Calculated properties

bixbyite In2O3 in Ia-3, vacancy of In next to interstitial F | HSE (remark: v_In–F_i(0) can rearrange into a lower defect; the host may rearrange around v_In–F_i(0); v_In–F_i can rearrange into a lower defect) | total spin moment for q = 0: 2 μ_B
m-hafnium oxide, pair made of a S atom occupying an O lattice site and an In atom occupying a Hf lattice site | HSE (remark: In_Hf–S_O(+5) can rearrange into a lower defect; In_Hf–S_O(+5) may not be converged; a level of In_Hf–S_O may be missing) | total spin moment for q = +5: 0 μ_B
wurtzite AlN in P63mc, C on N's site next to Li on Al's site | HSE (remark: C_N–Li_Al(+5) can rearrange into a lower defect; C_N–Li_Al(+5) may not be converged; C_N–Li_Al can rearrange into a lower defect) | total spin moment for q = +5: 0 μ_B
ordered Hf₀.₅Zr₀.₅O₂ in Pc, pair made of a Ti atom occupying a Hf lattice site and a Sr atom occupying a Hf lattice site, ordered alloy phase | HSE (remark: the host may rearrange around Sr_Hf–Ti_Hf(0)) | total spin moment for q = 0: 0 μ_B
monoclinic zirconia in P2₁/c, pair made of a N atom occupying an O lattice site and a La atom occupying a Zr lattice site | HSE (remark: the host may rearrange around La_Zr–N_O(+5); La_Zr–N_O(+5) may not be converged) | total spin moment for q = +5: 1 μ_B
4H-SiC in P63mc, Al on Si's site next to Al on Si's site | HSE (remark: another spin is within 0.1 eV) | total spin moment for q = 0: 2 μ_B
zinc-blende SiGe in F-43m, B on Ge's site next to interstitial F, an ordered alloy | HSE (remark: B_Ge–F_i(0) can rearrange into a lower defect; B_Ge–F_i can rearrange into a lower defect) | total spin moment for q = 0: 0 μ_B
α-quartz SiO2 in P3221, N on O's site next to N on O's site | HSE (remark: the host may rearrange around N_O–N_O(+3); N_O–N_O(+3) may not be converged) | total spin moment for q = +3: 1 μ_B
molybdenite (molybdenum disulfide) in P6₃/mmc, Mo vacancy | HSE (remark: another spin is within 0.1 eV) | total spin moment for q = 0: 0 μ_B | total spin moment for q = -2: 0 μ_B
sphalerite (zinc sulfide), zinc–sulfur divacancy | HSE (remark: the host may rearrange around v_S–v_Zn(+2)) | total spin moment for q = +2: 0 μ_B
h-boron nitride, antisite N on the B sublattice | HSE (remark: the host may rearrange around N_B(-1)) | total spin moment for q = -1: 1 μ_B
rhombohedral LaAlO3 in R-3c, Si on Al's site next to a vacancy of La | HSE (remark: the host may rearrange around Si_Al–v_La(0); another spin is within 0.1 eV) | total spin moment for q = 0: 0 μ_B
hexagonal lanthanum oxide, Si atom occupying a La lattice site | HSE | total spin moment for q = +1: 0 μ_B | total spin moment for q = -1: 0 μ_B